crystal, space group, method, remark, result
AlTiSe3, Cmc21, r²SCAN+rVV10, -, cell volume V (Z = 28) 3073 Å³; volume per atom 21.95 Å³
Ta3WC4, No. 221, optB88-vdW, -, volume of the conventional unit cell (Z = 1) 88.77 Å³; volume per atom 11.10 Å³
KBaGdMo3O12, No. 5, r2SCAN, -, conventional cell volume (72 atoms) 1091 Å³
Bi2Sb2SeTe5, No. 44, r2SCAN, -, cell volume 647.2 Å³; number of formula units Z 2; volume per atom 32.36 Å³
MoGaSb, No. 107, r²SCAN+D3(BJ)+SOC, -, unit-cell volume 101.4 Å³; number of formula units Z 2; volume per atom 16.91 Å³
YNiSi, P-6m2, SevenNet-l3i5 (machine-learned potential), doubtful: it relaxed to a cell whose proportions differ from the given one's by over 8%, unit cell volume (Z = 1) 54.50 Å³
SnSTe, No. 186, SCAN+rVV10, -, unit cell volume (Z = 2) 162.8 Å³; volume per atom 27.14 Å³
Zr2NiZn16, R3m, r2SCAN, -, "unit cell volume (hexagonal axes, 57 atoms) 824.2 Å³; volume per atom 14.46 Å³"
ZrPI, No. 156, PBE+D3(BJ), -, volume of the conventional unit cell 78.92 Å³; number of formula units Z 1
SbB3S6, No. 146, r2SCAN, -, "cell volume (hexagonal axes, Z = 3) 930.3 Å³; volume per atom 31.01 Å³"
Cs2AgSbCl6 double perovskite, Fm-3m, HSE06, -, unit-cell volume 1259 Å³; number of atoms in the cell 40; volume per atom 31.48 Å³
NdFe4Sn2, No. 140, PBE, -, conventional cell volume (28 atoms) 498.4 Å³